| Crystal | Space group | Method | Optical reflectivity R at 450 nm [%] | Optical reflectivity R at 550 nm [%] | Optical reflectivity R at 633 nm [%] | Optical reflectivity R at 650 nm [%] |
|---|---|---|---|---|---|---|
| Al6Zn2Ni | P-62m, hexagonal | r²SCAN | 79 | 72 | 75 | 75 |
| Ga3InAg3 | P63/mmc, hexagonal | r²SCAN | 80 | 84 | 84 | 84 |
| SrRhZn2 | R-3m | r²SCAN | 55 | 61 | 60 | 60 |
| SrNi5Sn2 | Immm | r²SCAN | 47 | 53 | 59 | 61 |
| Al3Mg9Ba | C2/m, monoclinic | r²SCAN | 79 | 78 | 78 | 78 |
| Gd2B5 | P21/c | r²SCAN | 39 | 44 | 44 | 44 |
| In2Zn15La2 | R-3m, rhombohedral | r²SCAN | 71 | 70 | 68 | 67 |
| AgPd3Ti2 | P4mm, tetragonal | r²SCAN | 49 | 49 | 48 | 47 |
| SnV2Ta | P4/mmm, tetragonal | r²SCAN | 50 | 56 | 56 | 56 |
| YSc2AlO | P4/mmm | r²SCAN | 52 | 57 | 56 | 55 |
| Cu2Ca2SbP | P-6m2, hexagonal | r²SCAN | 48 | 51 | 49 | 48 |
| Sn2Ba2Ge | C2/m, monoclinic | r²SCAN | 50 | 46 | 47 | 47 |
| Zr2MgLa | P4mm, tetragonal | r²SCAN | 59 | 65 | 66 | 66 |
| GaMgSc2C | P4/mmm, tetragonal | r²SCAN | 42 | 39 | 45 | 46 |
| CaIr2Ga3 | Cmcm | r²SCAN | 40 | 52 | 58 | 59 |
| GaAg2SrGe | I4mm, tetragonal | r²SCAN | 44 | 54 | 53 | 54 |
| Al3ZnSc3Ge2 | P-62m, hexagonal | r²SCAN | 53 | 58 | 55 | 54 |
| Ti3NbRh4 | Pmma | r²SCAN | 51 | 53 | 58 | 58 |
| Sn3PdSc3 | C2/m, monoclinic | r²SCAN | 45 | 45 | 46 | 47 |
| AlZn7Ca2 | P-4m2, tetragonal | r²SCAN | 52 | 70 | 70 | 71 |
| Zn2Ni3Mg | P4/mmm, tetragonal | r²SCAN | 41 | 57 | 63 | 64 |
| AlZr2Si3 | Amm2, orthorhombic | r²SCAN | 49 | 50 | 48 | 48 |
| PtTlH4 | C2/c | r²SCAN | 24 | 22 | 23 | 23 |
| Bi3Y2La | P-3m1, trigonal | r2SCAN+rVV10 | 41 | 40 | 40 | 40 |
| La2Zn2InGa | P3m1 | r²SCAN | 62 | 54 | 55 | 56 |
| Ga2AgMg | P4/mmm, tetragonal | r²SCAN | 78 | 77 | 74 | 73 |
| Ru2BaGe2 | I4/mmm, tetragonal | r²SCAN | 40 | 41 | 38 | 38 |
| In2Mg5Si2 | Cmce, orthorhombic | r²SCAN | 68 | 62 | 66 | 68 |
| Zn2Au2Pd | R-3m, rhombohedral | r²SCAN | 47 | 73 | 77 | 77 |
| Zn3PtPd2 | P4/mmm, tetragonal | r²SCAN | 49 | 56 | 60 | 61 |
| Ga7Cu5Ba | Imm2, orthorhombic | r²SCAN | 67 | 69 | 70 | 70 |
| Ru5Nb2YB2 | Cmmm, orthorhombic | r²SCAN | 57 | 56 | 56 | 56 |